Computed values

Calculations on In₂Pt₃Pd₂ (space group C2/m) with r2SCAN yield a convex hull distance ΔE_hull of 74 meV per atom, a cohesive energy Ec of 4.71 eV/atom, a density of states at the Fermi energy of 0.50 per eV per atom, a Sommerfeld constant without mass enhancement of 8.19 mJ/(mol K²), a crystal density of 14.85 g cm⁻³ and a formation enthalpy with spin-orbit coupling of -0.401 eV/atom. With PBEsol+DMFT, we obtain for FeNi2S4 (space group C2/m) (on the lattice of FeV2S4) a Sommerfeld parameter γ of 22.491 mJ/(mol K²). With r2SCAN+rVV10, we obtain for amorphous N₃₁H₂₆Si₂₃C₂₀ (density 2.621 g/cm³) (remark: a learned potential made the glass) a vibrational contribution to the entropy at 300 K of 0.950 k_B per atom and a ZPVE of 172 meV per atom. Calculations on InCu₂BS₄ (space group I4̄) with PET-OMAD-S (machine-learned potential) yield a direction-averaged CLTE at 300 K of 7.497 10⁻⁶/K, a macroscopic Grüneisen parameter at 300 K of 1.004, an isobaric heat capacity at 300 K of 171.76 J/(mol K) and an entropy S at T = 298.15 K of 221.28 J/(mol K).